NiFe5In6O18 (No. 189)
functional: r2SCAN+U+rVV10
volume: 12 Å^3/atom

Ba2RhPd (P21/m)
functional: r²SCAN
volume: 31 Å^3/atom